Formula & Space group & System & Theory & Result \\
\hline
Y8GaP3Te4 & R-3m & - & r2SCAN+rVV10 & E_hull 23 meV/atom; cohesive energy Ec 5.31 eV atom⁻¹; density of states at the Fermi level 0.31 per eV per atom; γ_bare 11.7 mJ/(mol K²); density 5.49 g cm⁻³; ΔEf with SOC -1.653 eV atom⁻¹ \\
Ba2In3Bi4 & Cmce & - & r2SCAN+rVV10 & E_hull 24 meV/atom; cohesive energy Ec 3.07 eV atom⁻¹; density of states at the Fermi level 0.43 per eV per atom; γ_bare 9.18 mJ/(mol K²); density 8.06 g cm⁻³; ΔEf with SOC -0.558 eV atom⁻¹ \\
HgBeTe2 & I-42d & - & r2SCAN+rVV10, harmonic & ratio of the frequencies just above and just below the lowest phonon gap in r2SCAN (1 for a gapless spectrum) 2.57; DFT-r2SCAN zero point energy 33.0 meV/atom; DFT (r2SCAN) vibrational entropy at T = 298 K 158.0 J/(mol K) \\
ZrVS4 & Cm & - & PBEsol+DMFT & electronic specific heat coefficient Cel/T 32.334 mJ/(mol K²) \\
Mg2CuGaS4 & I-42m & - & PET-OMAD-S (machine-learned potential) & wavenumber of the lowest-lying optical phonon at the Brillouin zone centre (negative if imaginary) 92.74 cm-1; mean coefficient of linear thermal expansion at room temperature 5.875 ppm/°C; Grüneisen constant γ at room temperature 0.660; heat capacity at room temperature under constant pressure 178.08 J/(mol K); S(298.15 K) 225.28 J/(mol K) \\
Ca4Zn2Ga & R-3m & - & DFT (r2SCAN) & E_hull 78 meV/atom; cohesive energy Ec 2.26 eV atom⁻¹; density of states at the Fermi level 0.66 per eV per atom; γ_bare 10.78 mJ/(mol K²); density 3.08 g cm⁻³ \\
xenotime-type HoAsO4 & - & - & DFT (r2SCAN) & vib. entropy (50 K) 7.2 J/(mol K); vib. entropy (100 K) 30.0 J/(mol K); vib. entropy (200 K) 78.0 J/(mol K); vib. entropy (298 K) 118.2 J/(mol K); vib. entropy (600 K) 204.6 J/(mol K); vib. entropy (1000 K) 276.6 J/(mol K) \\
Ru4PtGa5 & P4/mmm & - & DFT (r2SCAN) & E_hull 37 meV/atom; cohesive energy Ec 4.91 eV atom⁻¹; density of states at the Fermi level 0.63 per eV per atom; γ_bare 14.9 mJ/(mol K²); density 11.49 g cm⁻³; ΔEf with SOC -0.391 eV atom⁻¹ \\
Ca2Y2O5 & Pbam & - & PET-MAD, harmonic, on a structure that the potential relaxed and DFT didn't & MLIP ratio of the top to the bottom of the first phonon gap (1 if gapless) 1; zero-point vibrational energy (ZPVE) from a machine-learning interatomic potential 55.3 meV/atom; vibrational entropy at 298 K from a machine-learning potential 189.0 J/(mol K) \\
Fe6Si3N2 & R-3m & at 6 GPa & PBEsol+DMFT & electronic specific heat coefficient Cel/T 91.53 mJ/(mol K²) \\
tetradymite-type Bi2TeSe2 & - & - & r2SCAN+rVV10 & vib. entropy (50 K) 49.5 J/(mol K); vib. entropy (100 K) 112.0 J/(mol K); vib. entropy (200 K) 191.0 J/(mol K); vib. entropy (298 K) 239.0 J/(mol K); vib. entropy (600 K) 325.5 J/(mol K); vib. entropy (1000 K) 389.0 J/(mol K) \\
Hf2PdZn2 & P4/mbm & - & DFT (r2SCAN) & E_hull 62 meV/atom; cohesive energy Ec 4.34 eV atom⁻¹; density of states at the Fermi level 0.58 per eV per atom; γ_bare 6.80 mJ/(mol K²); density 11.51 g cm⁻³; ΔEf with SOC -0.389 eV atom⁻¹ \\